{"compound": "AlS (aluminum monosulfide)", "space_group": "Imm2, no. 44", "system": "temperature: 300", "method": "Boltzmann equation in r2SCAN", "r²SCAN-calculated mean κ_ph at 300 K [W/mK]": 17.5, "smallest eigenvalue of the κ_L tensor at 300 K (r2SCAN-BTE) [W/mK]": 13.00, "ratio of maximum to minimum directional lattice thermal conductivity at 300 K from the Boltzmann transport equation with the r2SCAN functional": 1.84, "r2SCAN BTE mode-averaged phonon linewidth normalized by frequency at 300 K [%]": 0.96, "fraction of the phonon thermal conductivity carried by interband tunneling at 300 K (r2SCAN BTE) [%]": 0.42}
{"compound": "Rb2HfTe3O12", "space_group": "R-3m, no. 166", "system": "temperature: 300", "method": "Boltzmann equation in r2SCAN", "r²SCAN-calculated mean κ_ph at 300 K [W/mK]": 2.38, "smallest eigenvalue of the κ_L tensor at 300 K (r2SCAN-BTE) [W/mK]": 1.86, "ratio of maximum to minimum directional lattice thermal conductivity at 300 K from the Boltzmann transport equation with the r2SCAN functional": 1.42, "r2SCAN BTE mode-averaged phonon linewidth normalized by frequency at 300 K [%]": 3.51, "fraction of the phonon thermal conductivity carried by interband tunneling at 300 K (r2SCAN BTE) [%]": 16.10}
{"compound": "Lu3O4F", "space_group": "C2/m", "system": "temperature: 300", "method": "Boltzmann equation in r2SCAN", "r²SCAN-calculated mean κ_ph at 300 K [W/mK]": 2.11, "r2SCAN average phonon linewidth-to-frequency ratio at 300 K [%]": 5.2, "fraction of the phonon thermal conductivity carried by interband tunneling at 300 K (r2SCAN BTE) [%]": 36.07}
{"compound": "Be8BAsSe2S6", "space_group": "P3m1, no. 156", "system": "temperature: 300", "method": "Boltzmann equation in r2SCAN", "r²SCAN-calculated mean κ_ph at 300 K [W/mK]": 69.0, "smallest eigenvalue of the κ_L tensor at 300 K (r2SCAN-BTE) [W/mK]": 29.59, "ratio of maximum to minimum directional lattice thermal conductivity at 300 K from the Boltzmann transport equation with the r2SCAN functional": 3.00, "r2SCAN BTE mode-averaged phonon linewidth normalized by frequency at 300 K [%]": 0.27}